First-principles data

Compound; Symmetry; System; Functional; Remark; Result
rhombohedral ZrIn3Y3Te8; R-3m, no. 166; -; HSE06 hybrid DFT; -; calculated energy band gap 0.00 eV
tetragonal BiAg3O3; I4_1, no. 80; Bi_{i} center, μ_i fixed by the host's decomposition phases; r²SCAN with HSE06 band edges; further charges may be stable; "formation energy at the VBM for charge state +2 1.91 eV; formation energy at the VBM for charge state +1 2.76 eV; formation energy at the VBM for charge state 0 4.39 eV; formation energy at the VBM for charge state -1 6.07 eV"